First-principles data

Formula & Space group & Method & Result \\
\hline
Cu₂GeHgS₃Te & Cm & DFT (r2SCAN) & band gap pressure coefficient 33.4 meV/GPa; calculated ∂Eg/∂(ln V) -2.24 eV; calculated rate of change of the minimum vertical gap with the natural logarithm of volume -2.24 eV; bulk modulus of elasticity 67.1 GPa \\
CH₆MnN₁₀ & P2₁/c & r²SCAN+rVV10 & band gap pressure coefficient -78.6 meV/GPa; calculated ∂Eg/∂(ln V) 1.68 eV; calculated rate of change of the minimum vertical gap with the natural logarithm of volume 2.00 eV; logarithmic derivative of the magnetic moment with respect to volume 0.02; bulk modulus of elasticity 21.3 GPa \\